Calculated properties

| Compound | Space group | Functional | f-electron excitation energy to the unoccupied bands in the Hubbard-I approximation [eV] |
|---|---|---|---|
| SmYSb | I4/mmm | PBEsol | 5.7 |
| BeYbGe | P4/nmm, tetragonal | PBEsol | 0.0 |
| Eu2O2Te | I4/mmm, tetragonal | PBEsol | 8.1 |
| BiSm2 | I4/mmm, tetragonal | PBEsol | 5.4 |
| Eu2O3 | C2/m | PBEsol | 7.6 |
| Ruddlesden–Popper Ti2Nd2O5S2 | - | PBEsol | 6.2 |
| Ni5CeAs3 | Cmcm, orthorhombic | PBEsol | 2.0 |